DFT results

Calculations on SnRu2NiSc4 (space group R-3m) with r²SCAN yield an atomic volume of 17.6 Å³/atom.
With r²SCAN, we obtain for the (10-10) surface of Ba3CaIr2O9 (space group P-3m1) (ending in half a plane of O over BaIr and, on the other side, ending in half a plane of O over BaCaO) a surface energy averaged over both terminations of 1.37 J/m^2 and an average isotropic surface stress (positive = tensile) of -0.5 N/m.
Calculations on electrons in Sr2AuSb (space group Fm-3m) with r²SCAN+SOC (remark: The undoped crystal's own electrons and holes change the coefficient by 10 μV/K or more up to 10¹⁸ per cm³ at 600 K and up to 10¹⁹ at 900 K, and the second set's often at heavier doping and lower temperature too. Those values hang on the gap, and on giving electrons and holes the same relaxation time. r2SCAN usually makes a gap too narrow. HSE06 gives these bands a gap of 0.70 eV) yield a (PF/τ)_max (300 K, abs(S) ≥ 100 μV/K) of 47 ×10¹⁰ W/(m K² s).
With r²SCAN, we obtain for the (1 3 0) V3PN surface (space group Cmcm) a surface energy γ of 1.23 J/m^2.
With r²SCAN, we obtain for AgGaAl5 (space group P4/mmm) a density of states at the Fermi level of 0.41 per eV per atom.
With r²SCAN, we obtain for Sr6CaSn(BO3)6 (space group R-3) an atomic volume of 12.6 Å³/atom.
With HSE06, we obtain for Hf4AlN4 (space group I4/m) (keeping the ScHf4N4 lattice) an electronic density of states near the Fermi level (within about 0.2 eV) of 0.238 states/eV per atom.
Calculations on URb2Br5F (space group Cm) with r²SCAN+U yield an electron effective mass for density of states calculations of 8.2 m_0, a Nc at 300 K of 5.8e+20 cm⁻³, an energy of the next same-spin conduction band above the lowest conduction band of 0.01 eV, an energy separation to the opposite-spin conduction band minimum of 0.86 eV, an effective mass (holes) of 10 m_0 and a hole density-of-states effective mass of 4.6 m_0.
With the study of adsorption in HSE06+D4 (starting from r²SCAN's structures), we obtain for the (10-1) surface of Ba2CrS4 (space group P21/m) a HSE06-D4 Ead of H of 0.10 eV.
With r²SCAN+rVV10, we obtain for BaTe(100) on MgCN2(01-12) a work of separation of 0.672 J/m^2, a minimum distance across the interface d_min of 2.82 angstrom and a potential step due to the interface dipole of -0.164 eV.
With r²SCAN, we obtain for Cu3RhHf2 (space group P4mm) a bare intraband plasma frequency ħω_p of 3.10 eV, a lowest principal unscreened plasma frequency of 1.34 eV, a first (lowest) plasmon energy of 12.43 eV, a fraction of incident sunlight absorbed by an opaque specimen of 51 %, a T_vis of a 10 nm film of 26 % and a bandwidth of hyperbolic dispersion of 0.00 eV.
Calculations on conduction-band electrons in Mg6GeO8 (space group Fm-3m) with HSE06+SOC yield a highest power factor normalised by the relaxation time at 300 K of 2.5 ×10¹⁰ W/(m K² s), a highest power factor normalised by the relaxation time at 600 K of 7.0 ×10¹⁰ W/(m K² s) and a highest power factor normalised by the relaxation time at 900 K of 13 ×10¹⁰ W/(m K² s).
With r²SCAN+U, we obtain for NpNiLaO6 (space group P-31c) a modulus of the Ni atomic spin moment with SO coupling of 1.66 μB.
Calculations on GaScZn3BaO7 (space group P63mc) with HSE06 yield a theoretical band gap of 4.15 eV.
With HSE06+SOC, we obtain for electrons in BaC2S2O6F6 (space group C2/c) a thermopower at 300 K for a doping level of 1e+18 cm⁻³ of -648 μV/K, a thermopower at 300 K for a doping level of 1e+19 cm⁻³ of -450 μV/K, a thermopower at 300 K for a doping level of 1e+20 cm⁻³ of -258 μV/K and a thermopower at 300 K for a doping level of 1e+21 cm⁻³ of -93 μV/K.
Calculations on Pd2Ta (space group Cmcm) with SOGGA yield an electronic density of states near the Fermi level (within about 0.4 eV) of 0.589 states/eV per atom.
Calculations on In2IrLa6 (space group P-62m) with r²SCAN yield a nearest-neighbour bond length d(La–Ir) of 2.93 angstrom and a nearest-neighbour bond length d(La–In) of 3.43 angstrom.
Calculations on CrTi2N (space group P-3m1) (keeping the Hf2CrN lattice) with AM05 yield a net magnetization of 0.00 Bohr magnetons per atom.
Calculations on PdCu2AgCl6 (space group R-3) with HSE06 yield a size of the largest magnetic moment inside any palladium atomic sphere of 0.93 μB and a size of the largest magnetic moment inside any copper atomic sphere of 0.10 μB.
Calculations on Bi2STeCl2 (space group P3m1) with rVV10 yield a lowest zone-center optical phonon frequency (negative if imaginary) of 22.26 1/cm.
With r²SCAN, we obtain for ZrTaAg (space group P4/nmm) a lattice constant a of 3.418 angstrom, a unit-cell edge length c of 9.852 angstrom, a ρ of 10.96 g/cm3 and a mean nearest-neighbour (NN) spacing of 2.876 angstrom.
With PBEsol, we obtain for a neutral missing S atom in SnGe2STe2 (space group P3m1) (supercell size: 24 atoms, reference: pure elements) a formation energy E_f of 2.09 eV.
With r²SCAN+rVV10, we obtain for PuIn2NaI6 (space group R3) an electron effective mass for density of states calculations of 8.8 m_0, a Nc at 300 K of 6.5e+20 cm⁻³, an energy of the next same-spin conduction band above the lowest conduction band of 0.00 eV, an energy separation to the opposite-spin conduction band minimum of 1.69 eV, an effective mass (holes) of 16 m_0 and a hole density-of-states effective mass of 4.0 m_0.
With HSE06, we obtain for the (001) surface of wolframite-type MgMoO4 (space group P2/c) (ending in O over O and MgMo, from the bulk band edges) a surface electron affinity (EA) of 5.01 eV.